W3S4Se2 [Cm]
functional: PBE+D3(BJ)
unit cell volume (Z = 2): 326.5 Å³
volume per atom: 18.14 Å³

Ga₂AlN₃ [Imm2, no. 44]
functional: DFT (r2SCAN)
conventional cell volume: 132.6 Å³
number of atoms in the cell: 12

hieratite (potassium fluorosilicate)
functional: DFT-PBE
conventional cell volume (36 atoms): 568.3 Å³
volume per atom: 15.79 Å³

SnCd₃Se₄ [Cmmm, no. 65]
functional: DFT (r2SCAN)
volume of the conventional unit cell (16 atoms): 384.1 Å³

CuAgCdSiSe₂Te₂ [C2, no. 5]
functional: DFT (r2SCAN)
cell volume V (16 atoms): 428.1 Å³
volume per atom: 26.76 Å³

Ti₂ZrMoSe₈ [C2/m, no. 12]
functional: rVV10
unit-cell volume: 553.9 Å³
number of atoms in the cell: 24
volume per atom: 23.08 Å³

Kr [Fm-3m]
functional: r2SCAN+D3(BJ)
cell volume: 182.0 Å³
number of atoms in the cell: 4

MgZnO₂ [P4/mmm, no. 123]
functional: DFT (r2SCAN)
conventional cell volume: 38.12 Å³
number of formula units Z: 1

NaMgScTeSe₂ [R3m, no. 160]
functional: HSEsol
cell volume (hexagonal axes, 18 atoms): 457.7 Å³

spinel Sn3N4 [Fd-3m]
functional: SOGGA
cell volume (56 atoms): 734.0 Å³

Zr2CSn MAX phase [P63/mmc]
functional: DFT-PBEsol
unit cell volume (Z = 2): 140.7 Å³

Nb₃Co₃Ni₁₇P₆ [R3m, no. 160]
functional: DFT (r2SCAN)
volume of the conventional unit cell (hexagonal axes, Z = 3): 990.1 Å³

Nb2GaAl3 [R-3m]
functional: BEEF-vdW
unit-cell volume (hexagonal axes): 285.1 Å³
number of atoms in the cell: 18

Tl4AgBr3I2 [C2/m]
functional: DFT-PBEsol
volume of the conventional unit cell: 685.4 Å³
number of atoms in the cell: 20

HfTiAu2 [P4mm]
functional: DFT (LDA)
unit-cell volume: 68.78 Å³
number of atoms in the cell: 4

ε-zirconium dihydride [I4/mmm, no. 139]
functional: DFT-PBEsol
cell volume V (6 atoms): 53.56 Å³
volume per atom: 8.927 Å³